Calculated properties

Formula & Space group & Functional & Result \\
\hline
Al$_{3}$Cr$_{2}$O$_{12}$Y$_{3}$ & No. 230 & r2SCAN+U & root-mean-square displacement of Y along one axis at 0 K 0.034 Å; root-mean-square displacement of Al along one axis at 0 K 0.041 Å; root-mean-square displacement of Cr along one axis at 0 K 0.035 Å; root-mean-square displacement of O along one axis at 0 K 0.052 Å \\
O$_{4}$TaTi & No. 109 & r2SCAN+U & root-mean-square displacement of Ti along one axis at 0 K 0.039 Å; root-mean-square displacement of Ta along one axis at 0 K 0.028 Å; root-mean-square displacement of O along one axis at 0 K 0.054 Å \\
wurtzite zinc telluride & No. 186 & r2SCAN+rVV10 & root-mean-square displacement of Zn along one axis at 0 K 0.050 Å; root-mean-square displacement of Te along one axis at 0 K 0.039 Å \\
rhombohedral chromium(III) sulfide & - & r2SCAN & root-mean-square displacement of Cr along one axis at 0 K 0.042 Å; root-mean-square displacement of S along one axis at 0 K 0.047 Å \\
La$_{2}$Se$_{5}$Zr & No. 62 & r2SCAN+rVV10 & root-mean-square displacement of La along one axis at 0 K 0.037 Å; root-mean-square displacement of Zr along one axis at 0 K 0.038 Å; root-mean-square displacement of Se along one axis at 0 K 0.042 Å \\
P2Se & P21/m & r2SCAN+rVV10 & root-mean-square displacement of P along one axis at 0 K 0.051 Å; root-mean-square displacement of Se along one axis at 0 K 0.047 Å \\
olivine GeMn$_{2}$S$_{4}$ & - & r2SCAN & root-mean-square displacement of Mn along one axis at 0 K 0.052 Å; root-mean-square displacement of Ge along one axis at 0 K 0.041 Å; root-mean-square displacement of S along one axis at 0 K 0.052 Å \\
Ac$_{2}$CN$_{2}$S$_{2}$ & No. 12 & r2SCAN & root-mean-square displacement of Ac along one axis at 0 K 0.032 Å; root-mean-square displacement of C along one axis at 0 K 0.058 Å; root-mean-square displacement of N along one axis at 0 K 0.064 Å; root-mean-square displacement of S along one axis at 0 K 0.053 Å \\